GGA-PBEsol run on PtCu3 (space group No. 25), under uniaxial strain of -1% in the [010] direction finished: longest Cu–neighbour distance in the first coordination sphere = 2.753 angstrom, ⟨ε_⊥⟩ = 0.285 %